Calculated properties

Hg$_3$Zn$_3$Se$_5$Te (P3m1, No. 156) by SevenNet-0 (machine-learned potential) -> formation enthalpy -0.41 eV atom⁻¹
Zr$_2$InC (R3m, No. 160) by DFT-PBEsol -> mean atomic volume 17.9 Å³/atom
Mg$_4$La$_2$PtAg (Amm2, No. 38) by DFT-PBEsol -> mean atomic volume 23.6 Å³/atom
La$_4$CoBi$_2$ (I4/mmm, No. 139) by DFT-PBEsol -> elastic tensor component C$_{33}$ 100.5 GPa, elastic tensor component C$_{44}$ 19.04 GPa, polycrystalline Poisson's ratio ν (Hill average) 0.298, polycrystalline longitudinal sound velocity 3.368 km/s, transverse acoustic velocity v$_T$ in polycrystalline form 1.808 km/s, Debye temperature Θ$_D$ from the average sound velocity 191.6 K
LaYSb2O8 (I-4) by DFT-r2SCAN -> elastic stiffness C11 229 GPa, elastic stiffness C12 121 GPa, elastic stiffness C13 77.6 GPa, elastic stiffness C33 187 GPa, elastic stiffness C44 37.0 GPa, elastic stiffness C66 44.8 GPa
Ta$_6$Mo$_5$Ni (Immm, No. 71) by DFT-r2SCAN -> ħω_p 4.09 eV, root mean square (RMS) electron velocity on the Fermi surface 4.40 ×10⁵ m/s, resistivity–mean free path product (ρλ) 14.6 ×10⁻¹⁶ Ω m², lowest plasma frequency ω$_p$ 3.96 eV, Drude plasma energy (maximum over directions) 4.31 eV, product of resistivity and electron mean free path along the most favourable axis 13.9 ×10⁻¹⁶ Ω m²
(10$\bar{1}$7)-oriented MgTaN$_2$ surface (R$\bar{3}$m, No. 166) by DFT-r2SCAN -> E$_{vac}$ − E$_F$ 3.20 eV
YNi$_3$Zn$_9$ (C2/m, No. 12) by DFT-r2SCAN -> 450 nm reflectance 57 %, 550 nm reflectance 58 %, 633 nm reflectance 59 %, 650 nm reflectance 59 %
Ba2ZnO3 (C2/c), (010) surface, ending in half a plane of Zn4O2 over Ba2O3, from the bulk band edges by DFT-r2SCAN -> surface electron affinity χ 0.80 eV
RbSbTe2 (R3m) by DFT-PBEsol -> mean atomic volume 36.4 Å³/atom
TiGeSi (C2/c, No. 15) by DFT-r2SCAN -> formation enthalpy -0.43 eV atom⁻¹
LuPbH (P-6m2) by DFT-r2SCAN -> total DOS at the Fermi energy calculated with SOC 0.21 per eV per atom
V2P5O16 (P2/c) by DFT-r2SCAN -> formation enthalpy -2.42 eV atom⁻¹
In$_4$W$_6$N$_9$ (R3m, No. 160) by r²SCAN+rVV10 -> elongation of the crystal's equilibrium form 1, flatness of the crystal's equilibrium form 5.31, Wulff area fraction of the main facet family 73 %, average surface energy of the equilibrium crystal shape 0.84 J m-2, energy of formation of a 5 nm nanocrystal -0.337 eV atom⁻¹, Wulff crystal sphericity 0.59
Ca$_2$NiIrO$_6$ (P2$_1$/c, No. 14) by r²SCAN+U -> net magnetization 0.00 μ_B/atom
Y$_2$CuAl$_3$ (P3m1, No. 156) by DFT-r2SCAN -> imaginary part of the interband dielectric function at 3 eV 13, imaginary part of the interband dielectric function at 5 eV 7.4
KAgFe$_2$Br$_8$ (P$\bar{3}$, No. 147) by r²SCAN+U+rVV10 -> VB1–VB2 splitting in the spin channel of the VBM 0.00 eV
RuAl2 (Fddd), +1.5% uniaxial strain along [010] by DFT (LDA) -> E$_{strain}$ 2.853 meV atom⁻¹, axial stress under uniaxial loading (tensile positive) 4.471 GPa
skutterudite EuRu$_4$P$_{12}$ by DFT-r2SCAN -> magnetic polarization J 0.30 T, spin polarisation at the Fermi level 50 %; vs expt.: saturation moment per atom = 0.253 μB (filled skutterudite, 5 K, at 5 T, only about 60% of Eu orders, impurity phases suspected)
La$_4$CoPt (C2/c, No. 15) by DFT-r2SCAN -> average imaginary part of the interband relative permittivity (800–2500 nm) 36
NiCu$_3$Ag$_2$ (P$\bar{3}$m1, No. 164), under uniaxial strain of -1% in the [0001] direction by DFT-r2SCAN -> softest optical mode frequency at q = 0 (negative if unstable) 50.19 cm^-1
LaMg$_2$Si$_2$ (I4/mmm, No. 139) by DFT-r2SCAN -> real part of the dielectric function at 633 nm 5.3, optical dielectric constant (imaginary part, 633 nm) 17
La(CN2)Cl (P21/m), interstitial H, in the growth that favours it most by r²SCAN with HSE06 band edges -> formation energy with the Fermi level at midgap 1.72 eV
K$_4$U$_3$TiN$_8$ (C2, No. 5) by DFT-r2SCAN -> electron effective mass for density of states calculations 16 m_0, N$_c$ at room temperature 1.6e+21 cm⁻³, splitting between the lowest CB and the next like-spin CB 0.00 eV, effective hole mass 41 m_0, hole density-of-states effective mass 21 m_0, effective density of states in the valence band at room temperature 2.4e+21 cm⁻³
VNiP (P-62m) by DFT-r2SCAN -> unsigned quadrupole coupling constant (QCC) of Ni 5.07 MHz, highest zero-field quadrupole resonance frequency of the Ni nuclei 2.62 MHz
cubic BaSnO$_3$ (100)/monoclinic As$_2$Se$_3$ (010) heterostructure by r²SCAN+rVV10 with HSE06 band edges -> hole barrier from BaSnO$_3$ into As$_2$Se$_3$ -1.08 eV, electron barrier from As$_2$Se$_3$ into BaSnO$_3$ -0.46 eV
FeInIrO$_6$ (P$\bar{3}$1c, No. 163) by r²SCAN+U -> oxygen electric field gradient (V$_{zz}$) 7.39 ×10²¹ V/m², quadrupole asymmetry parameter for oxygen 0.89, unsigned quadrupole coupling constant (QCC) of O 4.58 MHz, highest zero-field quadrupole resonance frequency of the O nuclei 1.23 MHz
Co$_2$Pt$_3$Cu (P4/mmm, No. 123) by DFT-r2SCAN -> 450 nm reflectance 63 %, 550 nm reflectance 66 %, 633 nm reflectance 66 %, 650 nm reflectance 67 %
layered hexagonal MgMoN$_2$ by HSE06+SOC -> intrinsic σ/τ at 900 K 0.0053 ×10¹⁸ per Ω m s
Sc$_4$Mg$_2$Zr (Cmmm, No. 65) by DFT-r2SCAN -> highest spin moment in any atom-centred sphere 0.48 μB
NbMoAs$_4$ (P2/m, No. 10), [010], [001] shear strain component = +0.75% by PET-OMat-S (machine-learned potential) -> E$_{strain}$ 0.347 meV atom⁻¹, τ 0.808 GPa
CsAg$_3$Se$_2$ (C2/m, No. 12) by optB86b-vdW -> computed energy gap between occupied and unoccupied states 0.117 eV